CuErS$_3$Sr (space group Cmcm) was studied in r2SCAN (remark: has imaginary modes), where its wavenumber of the most imaginary phonon mode equals -19 cm⁻¹ and its largest phonon frequency in the Brillouin zone equals 310 cm⁻¹.
Within r2SCAN, AlTa7N8 (space group Fm-3m) (remark: has imaginary modes) is found to have a wavenumber of the most imaginary phonon mode of -160 cm⁻¹ and a largest phonon frequency in the Brillouin zone of 640 cm⁻¹.